Calculated properties

Calculations on As4 Mn5 (Cmc21, no. 36) with r2SCAN meta-GGA yield a states at the Fermi level of 0.35 per eV per atom. With r2SCAN+U, we obtain for H3 Li4 O16 P4 V2 (P1, no. 1) a states at the Fermi level of 0.30 per eV per atom.